Computed values

BaSn2 in P-3m1
functional: DFT (PBE)
conventional cell volume (3 atoms): 109.3 Å³

CrCo3 in P6_3/mmc, #194
functional: DFT (r2SCAN)
conventional cell volume: 81.08 Å³
number of formula units Z: 2